Computed values

compound  symmetry  case  functional  remark  result  lab value
Ti₂TaSn  No. 63  -  DFT (r2SCAN)  -  lowest optical phonon at the zone centre (negative if imaginary) 98.17 cm⁻¹  -
MnCo2In3  Cmmm  -  SevenNet-l3i5 (machine-learned potential)  -  lowest optical phonon at the zone centre (negative if imaginary) 58.01 cm⁻¹  -
In₃PAs₂  No. 25  -  PET-OMat-S+D3(BJ) (machine-learned potential)  -  lowest optical phonon at the zone centre (negative if imaginary) 39.30 cm⁻¹; mean lattice thermal conductivity at 300 K 19.67 W/(m K); mean lattice thermal conductivity at 300 K with a single isotope of each element 19.71 W/(m K)  -
Hf₂AlC MAX phase  No. 194  on the lattice of Hf2GaC  SevenNet-0 (machine-learned potential)  -  lowest optical phonon at the zone centre (negative if imaginary) 40.18 cm⁻¹  -
orthorhombic ZnGeN₂  -  -1% uniaxial strain along [100]  DFT (PBEsol)  -  lowest optical phonon at the zone centre (negative if imaginary) 126.7 cm⁻¹; mean electronic relative permittivity 6.042; long-wavelength refractive index (mean over directions) 2.458  ZnGeN2 (Pna21): refractive index 2.46 (film, at 632.8 nm, along c, ellipsometry)
ferroelectric LiTaO3  R3c  at 10 GPa  DFT (PBEsol)  -  lowest optical phonon at the zone centre (negative if imaginary) 148.9 cm⁻¹; mean lattice thermal conductivity at 300 K 9.413 W/(m K); lattice thermal conductivity across the c axis at 300 K 8.388 W/(m K); lattice thermal conductivity along the c axis at 300 K 11.46 W/(m K); mean lattice thermal conductivity at 300 K with a single isotope of each element 9.435 W/(m K)  LiTaO3 (R3c) at ambient pressure: thermal conductivity 4.4 W/(m K) (298 K), thermal conductivity 4.2 W/(m K) (single crystal); LiTaO3 (trigonal, R3c) at ambient pressure: thermal conductivity 4.4 W/(m K)
ZnO  R3m  -  DFT (r2SCAN)  -  lowest optical phonon at the zone centre (negative if imaginary) 67.16 cm⁻¹  -
CdGa4Sb4Te  R3m  on the lattice of CdGa4Bi4Te  DFT (PBEsol)  -  lowest optical phonon at the zone centre (negative if imaginary) 28.84 cm⁻¹  -
L12 FePt₃  No. 221  +1.6% biaxial strain in the (001) plane, other dimensions held  MEAM (force field)  not the ground state  lowest optical phonon at the zone centre (negative if imaginary) 111.3 cm⁻¹  -
FeSi-type RuGe  -  -3% uniaxial strain along [001], other dimensions held  DFT (PBEsol)  -  lowest optical phonon at the zone centre (negative if imaginary) 116.9 cm⁻¹  -
BaIr₂Ru  No. 160  -  DFT (PBEsol)  -  lowest optical phonon at the zone centre (negative if imaginary) 44.21 cm⁻¹  -
ordered Ba₁.₅Sr₀.₅Ag₂Se₃  No. 8  -1.5% biaxial strain in the (100) plane, other dimensions held  DFT (r2SCAN)  -  lowest optical phonon at the zone centre (negative if imaginary) 39.03 cm⁻¹  -